compound	symmetry	functional	result
C14H22CoN4O12	P-1	r²SCAN+rVV10 shifted to the HSE06 gap	principal refractive index at 589 nm (18° from a) 1.48; refractive index at 589 nm at 53° to the c axis 1.70; n (λ = 589 nm, E at 38° to b) 1.79
C18H12CuN6S4	P-1, no. 2	r²SCAN+rVV10 shifted to the HSE06 gap	principal refractive index at 589 nm (35° from a) 1.64; n (λ = 589 nm, E at 55° to b) 1.99; refractive index at 589 nm at 19° to the c axis 2.33
Ba2SbO2SI	P2_1/m, no. 11	r²SCAN+rVV10 shifted to the HSE06 gap	principal refractive index at 589 nm (32° from a) 2.08; b-axis refractive index at 589 nm 2.15; refractive index at 589 nm at 35° to the c axis 2.31
ScCuAs2O7	C2, no. 5	r²SCAN shifted to the HSE06 gap	principal refractive index at 589 nm (28° from a) 1.86; b-axis refractive index at 589 nm 2.02; refractive index at 589 nm at 42° to the c axis 2.08
Cs4VS4	P42/nmc	r²SCAN+rVV10 shifted to the HSE06 gap	ordinary refractive index at 589 nm 2.10; n (E ∥ c, λ = 589 nm) 1.98
C9H7CrNO3	P-1, no. 2	r²SCAN+rVV10 shifted to the HSE06 gap	refractive index (589 nm, nearly ⊥ ab plane) 1.92; n (λ = 589 nm, E at 14° to b) 2.00; principal refractive index at 589 nm (34° from a) 2.10
Cd4SiSe6	Cc, no. 9	r²SCAN+rVV10 shifted to the HSE06 gap	refractive index at 589 nm at 19° to the c axis 2.81; b-axis refractive index at 589 nm 2.82; principal refractive index at 589 nm (39° from a) 2.86
In2PoS2	I41md	r²SCAN+rVV10 shifted to the HSE06 gap	ordinary refractive index at 589 nm 2.93; n (E ∥ c, λ = 589 nm) 2.89
MnPdPtO6 (manganese palladium platinum oxide)	P-31c, no. 163	r²SCAN shifted to the HSE06 gap	ordinary refractive index at 589 nm 3.74; n (E ∥ c, λ = 589 nm) 3.40
LaAg3P2S8	C2/c	r²SCAN shifted to the HSE06 gap	principal refractive index at 589 nm (19° from a) 2.44; refractive index at 589 nm at 14° to the c axis 2.50; b-axis refractive index at 589 nm 2.51
LiCaPaF8	I-4	r²SCAN shifted to the HSE06 gap+SOC	ordinary refractive index at 589 nm 1.53; n (E ∥ c, λ = 589 nm) 1.57
Ba2LaAlSe5	Cmc21	r²SCAN+rVV10 shifted to the HSE06 gap	na(589 nm) 2.55; b-axis refractive index at 589 nm 2.51; n (E ∥ c, λ = 589 nm) 2.51
Y2HfO5 (yttrium hafnium oxide)	C2/c, no. 15	r²SCAN shifted to the HSE06 gap	refractive index along c* at a wavelength of 589 nm 1.92; na(589 nm) 1.96; b-axis refractive index at 589 nm 1.99
C14H28Li4O20	P-1	r²SCAN+rVV10 shifted to the HSE06 gap	principal refractive index at 589 nm (50° from a) 1.53; principal refractive index at 589 nm (41° from a) 1.79; refractive index at 589 nm at 31° to the c axis 1.80
Hf2ZrNi4Sb4 (hafnium zirconium nickel antimonide)	I-42m, no. 121	r²SCAN shifted to the HSE06 gap	ordinary refractive index at 589 nm 5.23; n (E ∥ c, λ = 589 nm) 5.38
MoCrSiO6	P4_2nm, no. 102	r²SCAN+U shifted to the HSE06 gap	ordinary refractive index at 589 nm 2.55; n (E ∥ c, λ = 589 nm) 2.61
FeV3O8	P-1	r²SCAN+U shifted to the HSE06 gap	refractive index at 589 nm at 18° to the c axis 2.52; n (λ = 589 nm, E at 18° to b) 2.60; principal refractive index at 589 nm (38° from a) 2.85
BiScSe3 (bismuth scandium selenide)	P2_1/m, no. 11	r²SCAN+rVV10 shifted to the HSE06 gap	principal refractive index at 589 nm (32° from a) 3.63; b-axis refractive index at 589 nm 3.79; refractive index at 589 nm at 42° to the c axis 4.03
AgScS2 (silver scandium sulfide)	P-3m1, no. 164	r²SCAN shifted to the HSE06 gap	ordinary refractive index at 589 nm 3.15; n (E ∥ c, λ = 589 nm) 3.32
MgTeO4	Pbcn, no. 60	r²SCAN shifted to the HSE06 gap	na(589 nm) 1.84; b-axis refractive index at 589 nm 1.92; n (E ∥ c, λ = 589 nm) 1.91
Cs2K2Au2O	C2/m	r²SCAN shifted to the HSE06 gap	RI at 589 nm (almost normal to the bc plane) 2.27; b-axis refractive index at 589 nm 2.46; refractive index at 589 nm at 5° to the c axis 2.48
YBe2B5O11	Pna2_1, no. 33	r²SCAN shifted to the HSE06 gap	na(589 nm) 1.65; b-axis refractive index at 589 nm 1.65; n (E ∥ c, λ = 589 nm) 1.64
C14H10N2O	P2_1, no. 4	r²SCAN+rVV10 shifted to the HSE06 gap	refractive index at 589 nm at 34° to the c axis 2.03; b-axis refractive index at 589 nm 2.03; principal refractive index at 589 nm (32° from a) 2.15
PbMgS2O8	C2/m, no. 12	r²SCAN shifted to the HSE06 gap	principal refractive index at 589 nm (6° from a) 1.71; b-axis refractive index at 589 nm 1.71; refractive index (589 nm, nearly ⊥ ab plane) 1.74
Eu2TeF2	I4/mmm, no. 139	r²SCAN shifted to the HSE06 gap	ordinary refractive index at 589 nm 2.40; n (E ∥ c, λ = 589 nm) 2.30
Zn3AsAt3	Pm, no. 6	r²SCAN+rVV10 shifted to the HSE06 gap	b-axis refractive index at 589 nm 2.85; principal refractive index at 589 nm (23° from a) 2.89; refractive index at 589 nm at 23° to the c axis 2.91
Cs2MnBr4Cl2	I4/mmm	r²SCAN+U+rVV10 shifted to the HSE06 gap	ordinary refractive index at 589 nm 2.31; n (E ∥ c, λ = 589 nm) 2.59
Y6UO12 (yttrium uranium oxide)	R-3, no. 148	r²SCAN shifted to the HSE06 gap	ordinary refractive index at 589 nm 2.01; n (E ∥ c, λ = 589 nm) 1.96
Na3Nd2TbSe6 (sodium neodymium terbium selenide)	C2/m, no. 12	r²SCAN+rVV10 shifted to the HSE06 gap	refractive index along c* at a wavelength of 589 nm 2.44; b-axis refractive index at 589 nm 2.62; na(589 nm) 2.62
LiAgPbBr4 (lithium silver lead bromide)	Imma, no. 74	r²SCAN shifted to the HSE06 gap+SOC	na(589 nm) 2.17; b-axis refractive index at 589 nm 2.23; n (E ∥ c, λ = 589 nm) 2.20
C13H14BrNO4	C2, no. 5	r²SCAN+rVV10 shifted to the HSE06 gap	principal refractive index at 589 nm (18° from a) 1.64; b-axis refractive index at 589 nm 1.77; refractive index at 589 nm at 17° to the c axis 1.80
Na3Ca2RhO6	C2/m	r²SCAN shifted to the HSE06 gap	b-axis refractive index at 589 nm 0.45; principal refractive index at 589 nm (6° from a) 1.54; refractive index (589 nm, nearly ⊥ ab plane) 2.42